Simulation summary

r²SCAN gives Ti2Ru4IrAl3 (P4mm) a conventional cell volume (Z = 1) of 137.8 Å³.

r²SCAN gives cubic Hf3ScN4 (Pm-3m) a unit cell volume (8 atoms) of 91.43 Å³ and a volume per atom of 11.43 Å³.

r²SCAN+rVV10 gives monoclinic Bi2SO5 (C2) a cell volume V (64 atoms) of 909.4 Å³ and a volume per atom of 14.21 Å³.

r²SCAN+rVV10 gives Rb2CuTaS4 (C2) a cell volume of 1317 Å³ and a number of atoms in the cell of 48.

SCAN gives Au (Cmcm) a volume of the unit cell of 68.55 Å³ and a number of atoms in the cell of 4.

PBE gives WZ gallium arsenide a unit cell volume of 94.92 Å³, a number of formula units Z of 2 and a volume per atom of 23.73 Å³.

GFN1-xTB (tight binding) predicts that cubic Si4Ge3C (P-43m) has a volume of the conventional unit cell (Z = 1) of 155.9 Å³.

r²SCAN+rVV10 gives orthorhombic Zr2Zn3Al (Pmm2) a unit cell volume of 102.4 Å³ and a number of atoms in the cell of 6.

SCAN predicts that orthorhombic GaAlSbAs (Pmm2) has a conventional cell volume of 102.8 Å³ and a number of formula units Z of 1.

PET-OMAD-S (machine-learned potential) predicts that rhombohedral Ta2MoVC4 (R-3m) has a volume of the conventional unit cell (hexagonal axes) of 245.3 Å³ and a number of formula units Z of 3.

PBEsol gives tetragonal SrTiNiAs2 (I-4m2) a unit cell volume (10 atoms) of 195.4 Å³.

PBE predicts that tetragonal Ca4CI4 (I4/mmm) has a unit-cell volume of 541.7 Å³ and a number of atoms in the cell of 18.

r²SCAN gives orthorhombic LiOH·H2O (Amm2) a volume of the unit cell of 92.76 Å³ and a number of atoms in the cell of 12.

r²SCAN+rVV10 gives monoclinic AgGaTeS (Cc) a cell volume V of 405.4 Å³ and a number of atoms in the cell of 16.

PET-OMat-S (machine-learned potential) predicts that cubic Ba2InPO6 (Fm-3m) has a unit cell volume of 514.1 Å³ and a number of atoms in the cell of 40.

AM05 gives Li3LaPBi (P3m1) a volume of the unit cell (Z = 1) of 124.3 Å³.

r²SCAN+rVV10 predicts that monoclinic La3AsPO (P21/m) has a volume of the conventional unit cell of 325.7 Å³ and a number of atoms in the cell of 12.

PBEsol gives CrB-type LaGa a unit cell volume (8 atoms) of 212.1 Å³ and a volume per atom of 26.51 Å³.

r²SCAN+rVV10 gives tetragonal HgF2·H2O (P4/nmm) a conventional cell volume of 240.5 Å³, a number of atoms in the cell of 24 and a volume per atom of 10.02 Å³.

r²SCAN predicts that ZrNiSi (Pnma) has a cell volume V (Z = 4) of 178.2 Å³.

PBEsol gives monoclinic Sc3ZrO6 (P21/m) a conventional cell volume of 217.6 Å³, a number of atoms in the cell of 20 and a volume per atom of 10.88 Å³.

HSE03 predicts that tetragonal YTiNbIr2 (I-4m2) has a unit cell volume (Z = 2) of 196.7 Å³.

PBEsol predicts that rhombohedral Y6NbO12 (R-3) has a volume of the conventional unit cell (hexagonal axes) of 756.9 Å³ and a number of formula units Z of 3.

PBE gives LiNaTa2O6 (R3) a unit cell volume (hexagonal axes) of 347.2 Å³ and a number of atoms in the cell of 30.